Computed values

CuGaP2Se6 (P-31c) / HSE06+D3 / cell volume V: 455.8 Å³ / number of formula units Z: 2 / volume per atom: 22.79 Å³
brownmillerite-type Sr2In2O5 / r²SCAN / cell volume V: 561.6 Å³ / number of atoms in the cell: 36